Q: What does PET-OMat-S (machine-learned potential) give for HfTa2W8 in C2/m (+0.75% uniaxial strain along [001])?
A: The ΔE vs. the undeformed cell is 0.764 meV atom⁻¹ and the uniaxial normal stress (compression negative) is 1.884 GPa.

Q: What does DFT-PBEsol give for tetragonal perovskite TiPbO3 (+3% biaxial (100) strain at constant perpendicular cell length)?
A: The ΔE vs. the undeformed cell is 13.30 meV atom⁻¹ and the direction-averaged in-plane stress σ_ip (positive for tension) is 5.076 GPa.

Task: estimate the DFT-r2SCAN result for Cu2HgSiSe4 in I-42m (-4.5% biaxial strain in the (001) plane).
Answer: ΔE vs. the undeformed cell 22.60 meV atom⁻¹ and direction-averaged in-plane stress σ_ip (positive for tension) -3.719 GPa

Q: What does vdW-DF-C09 give for Li2TlAlSe4 (lithium thallium aluminum selenide) in #82 (under biaxial strain of -2% in the (001) plane)?
A: The ΔE vs. the undeformed cell is 2.063 meV atom⁻¹ and the direction-averaged in-plane stress σ_ip (positive for tension) is -0.689 GPa.

Q: What does r2SCAN+D3(BJ)-ATM give for BaAl2O4 (barium aluminum oxide) in #182 (+1.8% [1-100]/[0001] shear strain)?
A: The ΔE vs. the undeformed cell is 0.483 meV atom⁻¹ and the shearing stress is 0.591 GPa.

Q: What does DFT-r2SCAN give for K2NiF4-type SnBa2O4 (+1.5% [001]/[100] shear strain)?
A: The ΔE vs. the undeformed cell is 0.502 meV atom⁻¹ and the shearing stress is 0.652 GPa.

Q: What does DFT-r2SCAN give for TlKMg2Cs2Te4 in #8 (+3% [100]/[010] shear strain)?
A: The ΔE vs. the undeformed cell is 1.429 meV atom⁻¹ and the shearing stress is 0.361 GPa.

Q: What does DFT-PBEsol give for Sn2Cs2Cl5I in #38 (under biaxial strain of -2% in the (001) plane)?
A: The ΔE vs. the undeformed cell is 5.295 meV atom⁻¹ and the direction-averaged in-plane stress σ_ip (positive for tension) is -1.243 GPa.

Task: estimate the GAM result for Hg5STe4 in #44 (under biaxial strain of +3% in the (010) plane).
Answer: ΔE vs. the undeformed cell 9.451 meV atom⁻¹ and direction-averaged in-plane stress σ_ip (positive for tension) 1.395 GPa

Q: What does SG4 give for Pt3O4 (platinum oxide) in #223 (-1.5% uniaxial strain parallel to [001])?
A: The ΔE vs. the undeformed cell is 1.899 meV atom⁻¹ and the uniaxial normal stress (compression negative) is -3.115 GPa.

Task: estimate the PET-OMat-S+D3(BJ) (machine-learned potential) result for Mo2VReS8 (molybdenum vanadium rhenium sulfide) in #44 (under biaxial strain of -1.2% in the (010) plane).
Answer: ΔE vs. the undeformed cell 3.871 meV atom⁻¹ and direction-averaged in-plane stress σ_ip (positive for tension) -3.096 GPa

Q: What does DFT-PBEsol give for CdCu2SiSeTe3 in #8 (uniaxial [100] strain of -3%, laterally clamped)?
A: The ΔE vs. the undeformed cell is 7.233 meV atom⁻¹ and the uniaxial normal stress (compression negative) is -3.034 GPa.

Task: estimate the DFT-r2SCAN result for kesterite SnZnCu2Se4 (+2.25% biaxial (110) strain at constant perpendicular cell length).
Answer: ΔE vs. the undeformed cell 10.09 meV atom⁻¹ and direction-averaged in-plane stress σ_ip (positive for tension) 3.025 GPa

Q: What does DFT-PBEsol give for LiCN in #62 (+2.4% [001]/[010] shear strain)?
A: The ΔE vs. the undeformed cell is 0.081 meV atom⁻¹ and the shearing stress is 0.061 GPa.

Task: estimate the DFT-PBEsol result for SrLa2SnO6 (strontium lanthanum tin oxide) in #148 (-1.5% uniaxial strain parallel to [11-20]).
Answer: ΔE vs. the undeformed cell 1.595 meV atom⁻¹ and uniaxial normal stress (compression negative) -2.167 GPa

Task: estimate the MACE-MPA-0 (machine-learned potential) result for intermetallic InBi in #129 (+2% uniaxial strain parallel to [110]).
Answer: ΔE vs. the undeformed cell 0.901 meV atom⁻¹ and uniaxial normal stress (compression negative) 0.460 GPa

Q: What does DFT-PBEsol give for Be2KBO3F2 in #167 (+2.25% [11-20]/[0001] shear strain)?
A: The ΔE vs. the undeformed cell is 0.367 meV atom⁻¹ and the shearing stress is 0.443 GPa.

Q: What does WC give for fcc Au (-3% uniaxial strain parallel to [001]) (remark: doubtful: the k-mesh, or the interpolation on it, may be too coarse)?
A: The ΔE vs. the undeformed cell is 0.432 meV atom⁻¹ and the uniaxial normal stress (compression negative) is -0.769 GPa.

Q: What does MACE-MPA-0 (machine-learned potential) give for Al3GaN2P2 in #156 (+1.5% biaxial (11-20) strain at constant perpendicular cell length)?
A: The ΔE vs. the undeformed cell is 5.201 meV atom⁻¹ and the direction-averaged in-plane stress σ_ip (positive for tension) is 3.471 GPa.

Q: What does MACE-MPA-0 (machine-learned potential) give for Cd5Se3Te2 in #160 (-0.75% uniaxial strain parallel to [0001])?
A: The ΔE vs. the undeformed cell is 0.292 meV atom⁻¹ and the uniaxial normal stress (compression negative) is -0.380 GPa.

Task: estimate the SG4 result for In5P2Bi2Sb in C2 (+1.5% biaxial strain in the (001) plane).
Answer: ΔE vs. the undeformed cell 2.827 meV atom⁻¹ and direction-averaged in-plane stress σ_ip (positive for tension) 0.987 GPa

Q: What does r2SCAN+rVV10 give for C19Cr2Fe3O19Sb2 in #2 (uniaxial [010] strain of -3%, laterally clamped)?
A: The ΔE vs. the undeformed cell is 1.147 meV atom⁻¹ and the uniaxial normal stress (compression negative) is -0.884 GPa.

Q: What does SevenNet-l3i5 (machine-learned potential) give for TiCoSi (titanium cobalt silicide) in #62 (under biaxial strain of -0.8% in the (001) plane)?
A: The ΔE vs. the undeformed cell is 1.208 meV atom⁻¹ and the direction-averaged in-plane stress σ_ip (positive for tension) is -1.873 GPa.

Task: estimate the r2SCAN+D3(BJ) result for rhombohedral perovskite GaLaO3 (+3.6% uniaxial strain parallel to [1-100]).
Answer: ΔE vs. the undeformed cell 11.08 meV atom⁻¹ and uniaxial normal stress (compression negative) 8.389 GPa

Q: What does MACE-MPA-0 (machine-learned potential) give for H-type La2Si2O7 in P-1 (+1.6% uniaxial strain along [010])?
A: The ΔE vs. the undeformed cell is 1.483 meV atom⁻¹ and the uniaxial normal stress (compression negative) is 2.159 GPa.

Q: What does SevenNet-l3i5 (machine-learned potential) give for ErFe2Si2 (erbium iron silicide) in #139 (+2% biaxial (001) strain at constant perpendicular cell length)?
A: The ΔE vs. the undeformed cell is 12.53 meV atom⁻¹ and the direction-averaged in-plane stress σ_ip (positive for tension) is 6.594 GPa.

Task: estimate the GFN1-xTB (tight binding) result for GeSi3 in #10 (under biaxial strain of -0.5% in the (010) plane).
Answer: ΔE vs. the undeformed cell 0.576 meV atom⁻¹ and direction-averaged in-plane stress σ_ip (positive for tension) -0.818 GPa

Task: estimate the vdW-DF3-opt1 result for ZnIn2Se4 (zinc indium selenide) in #111 (under biaxial strain of +2% in the (001) plane).
Answer: ΔE vs. the undeformed cell 2.824 meV atom⁻¹ and direction-averaged in-plane stress σ_ip (positive for tension) 0.906 GPa

Q: What does PET-MAD-S 1.6+D3(BJ) (machine-learned potential) give for Li3PTeSe3 in #8 (under biaxial strain of -0.75% in the (100) plane)?
A: The ΔE vs. the undeformed cell is 0.568 meV atom⁻¹ and the direction-averaged in-plane stress σ_ip (positive for tension) is -0.484 GPa.

Task: estimate the SevenNet-0 (machine-learned potential) result for PdAuAgIn in I-4m2 (-3.6% biaxial strain in the (100) plane, other dimensions held).
Answer: ΔE vs. the undeformed cell 40.53 meV atom⁻¹ and direction-averaged in-plane stress σ_ip (positive for tension) -11.15 GPa

Q: What does DFT-PBEsol give for Li2BaTiO4 in I-42m (-0.75% uniaxial strain along [001])?
A: The ΔE vs. the undeformed cell is 0.226 meV atom⁻¹ and the uniaxial normal stress (compression negative) is -0.757 GPa.

Q: What does PET-OMat-S (machine-learned potential) give for D022 TaAl3 in I4/mmm (-1% biaxial strain in the (100) plane)?
A: The ΔE vs. the undeformed cell is 2.355 meV atom⁻¹ and the direction-averaged in-plane stress σ_ip (positive for tension) is -2.443 GPa.